Simulation summary

DFT-r2SCAN gives Pt3Cu2Zn (space group P-3m1) a N(EF) with SOC of 0.29 per eV per atom and a cohesive energy including spin-orbit coupling of 4.42 eV atom⁻¹.

r²SCAN+rVV10 gives LaTiSb3 (space group Pbcm) a N(EF) with SOC of 0.42 per eV per atom.

DFT-r2SCAN gives Sc2HfAu3 (space group Cmmm) a N(EF) with SOC of 0.77 per eV per atom.

DFT-r2SCAN gives HfTaCo (space group Ima2) a N(EF) with SOC of 0.86 per eV per atom and a cohesive energy including spin-orbit coupling of 6.21 eV atom⁻¹.

DFT-r2SCAN gives MgZnSn (space group F-43m) a N(EF) with SOC of 0.19 per eV per atom.

DFT-r2SCAN predicts that Ca2Rh3CuSb4 (space group P-4m2) has a N(EF) with SOC of 0.48 per eV per atom.

DFT-r2SCAN gives CaBi3O7 (space group Pnma) a N(EF) with SOC of 0.27 per eV per atom.

DFT-r2SCAN predicts that Mg3Pt2Al (space group Fd-3m) has a N(EF) with SOC of 0.36 per eV per atom and a cohesive energy including spin-orbit coupling of 4.00 eV atom⁻¹.